crystal	space group	theory	cell volume V (Z = 2) [Å³]	volume per atom [Å³]
SrIrAs	P63/mmc	GAM	145.2	24.20